Formula & Symmetry & Method & Net spin moment (with spin-orbit coupling) [μB per formula unit] \\
\hline
Rb2CoNp3O12 & R-3m & DFT-r2SCAN & 1.89 \\
V11W2 & R-3m & DFT-r2SCAN & 0.32 \\
Sc5Te2 & Cmcm & DFT-r2SCAN & 1.13 \\
LiAc6Si2S14 & P3 & r2SCAN+rVV10 & 0.00 \\
ZrIrP & P-62m & DFT-r2SCAN & 0.00 \\
Y5Si2Bi & I4/mcm & DFT-r2SCAN & 1.93 \\
Y6SnSi2 & Immm & DFT-r2SCAN & 0.21 \\
V3Rh2Pt & P4/mmm & DFT-r2SCAN & 0.26 \\
La10Si3Sb3 & P-62m & DFT-r2SCAN & 6.35 \\
Ca2IrC & P4/mmm & DFT-r2SCAN & 0.36 \\
Zr12In3Sb & Pmmm & DFT-r2SCAN & 2.23 \\
SrCa3Au & Cm & DFT-r2SCAN & 0.31 \\
ScZr5Au6 & Cm & DFT-r2SCAN & 1.26 \\